Computed values

Nb2PdSe4S2 (C2/m, no. 12) | r2SCAN+rVV10 | interband ε2 (3 eV): 12 | interband ε2 (5 eV): 11
Mn7AuN2 (P4/mmm, no. 123) | r²SCAN | interband ε2 (0.5 eV): 18 | interband ε2 (0.75 eV): 17 | interband ε2 (1 eV): 17 | interband ε2 (1.25 eV): 20 | interband ε2 (1.5 eV): 20 | interband ε2 (2 eV): 16
TaPdGa (I4mm) | r²SCAN | interband ε2 (3 eV): 17 | interband ε2 (5 eV): 13
GdFeSi (P4/nmm) | r²SCAN | interband ε2 (3 eV): 12 | interband ε2 (5 eV): 7.7
Ti6Co2N (P21/c, no. 14) | r²SCAN | interband ε2 (3 eV): 19 | interband ε2 (5 eV): 8.3
Ca2Pd3PtGe4 (P-4m2) | r²SCAN | interband ε2 (0.5 eV): 51 | interband ε2 (0.75 eV): 58 | interband ε2 (1 eV): 42 | interband ε2 (1.25 eV): 29 | interband ε2 (1.5 eV): 18 | interband ε2 (2 eV): 10
Ca3Pt7Zn2 (R-3m) | r²SCAN | interband ε2 (0.5 eV): 71 | interband ε2 (0.75 eV): 55 | interband ε2 (1 eV): 35 | interband ε2 (1.25 eV): 38 | interband ε2 (1.5 eV): 28 | interband ε2 (2 eV): 21
BaAcMnO4 (I4mm) | r2SCAN+U | interband ε2 (3 eV): 0.76 | interband ε2 (5 eV): 1.3
Ca2ZnIn (P4/mmm) | r²SCAN | interband ε2 (3 eV): 7.0 | interband ε2 (5 eV): 4.5
CrMnIrSi (F-43m, no. 216) | r²SCAN | interband ε2 (0.5 eV): 3.9 | interband ε2 (0.75 eV): 5.3 | interband ε2 (1 eV): 17 | interband ε2 (1.25 eV): 27 | interband ε2 (1.5 eV): 24 | interband ε2 (2 eV): 17
As (Pm-3m) | r²SCAN | interband ε2 (0.5 eV): 13 | interband ε2 (0.75 eV): 55 | interband ε2 (1 eV): 15 | interband ε2 (1.25 eV): 63 | interband ε2 (1.5 eV): 48 | interband ε2 (2 eV): 12
HfRhZn2 (Pmmn, no. 59) | r²SCAN | interband ε2 (0.5 eV): 18 | interband ε2 (0.75 eV): 12 | interband ε2 (1 eV): 15 | interband ε2 (1.25 eV): 19 | interband ε2 (1.5 eV): 29 | interband ε2 (2 eV): 22
Ca3Cu7Si4 (C2/m, no. 12) | r²SCAN | interband ε2 (0.5 eV): 50 | interband ε2 (0.75 eV): 24 | interband ε2 (1 eV): 21 | interband ε2 (1.25 eV): 20 | interband ε2 (1.5 eV): 18 | interband ε2 (2 eV): 18
Li2SbSe3 (C2/m) | r²SCAN | interband ε2 (0.5 eV): 8.8 | interband ε2 (0.75 eV): 4.0 | interband ε2 (1 eV): 4.1 | interband ε2 (1.25 eV): 5.2 | interband ε2 (1.5 eV): 4.4 | interband ε2 (2 eV): 5.2
Y2Ag5Zn12 (R-3m, no. 166) | r²SCAN | interband ε2 (3 eV): 13 | interband ε2 (5 eV): 5.4
PrNiO3 (Pnma) | r2SCAN+U | interband ε2 (0.5 eV): 4.2 | interband ε2 (0.75 eV): 5.0 | interband ε2 (1 eV): 7.4 | interband ε2 (1.25 eV): 8.0 | interband ε2 (1.5 eV): 5.6 | interband ε2 (2 eV): 3.3
SrC8 (P6/mmm) | r²SCAN | interband ε2 (0.5 eV): 33 | interband ε2 (0.75 eV): 7.9 | interband ε2 (1 eV): 5.3 | interband ε2 (1.25 eV): 4.7 | interband ε2 (1.5 eV): 2.8 | interband ε2 (2 eV): 1.5
Sc4Rh7Sn6 (Im-3m) | r²SCAN | interband ε2 (0.5 eV): 26 | interband ε2 (0.75 eV): 17 | interband ε2 (1 eV): 22 | interband ε2 (1.25 eV): 27 | interband ε2 (1.5 eV): 32 | interband ε2 (2 eV): 24
Hf12In3Bi (P4/mmm, no. 123) | r²SCAN | interband ε2 (0.5 eV): 80 | interband ε2 (0.75 eV): 60 | interband ε2 (1 eV): 53 | interband ε2 (1.25 eV): 42 | interband ε2 (1.5 eV): 31 | interband ε2 (2 eV): 20
La2Pd2Au (Cmmm, no. 65) | r²SCAN | interband ε2 (3 eV): 12 | interband ε2 (5 eV): 8.5
Ti2PtAs2 (P63/mmc, no. 194) | r²SCAN | interband ε2 (0.5 eV): 71 | interband ε2 (0.75 eV): 50 | interband ε2 (1 eV): 37 | interband ε2 (1.25 eV): 29 | interband ε2 (1.5 eV): 22 | interband ε2 (2 eV): 19
Sc2Pd3Si2 (Pbam, no. 55) | r²SCAN | interband ε2 (3 eV): 14 | interband ε2 (5 eV): 8.6
Y5PtGa2 (Pbam, no. 55) | r²SCAN | interband ε2 (0.5 eV): 51 | interband ε2 (0.75 eV): 41 | interband ε2 (1 eV): 35 | interband ε2 (1.25 eV): 29 | interband ε2 (1.5 eV): 22 | interband ε2 (2 eV): 18
BaNbTeO6 (P-31c) | r²SCAN | interband ε2 (3 eV): 0.03 | interband ε2 (5 eV): 1.7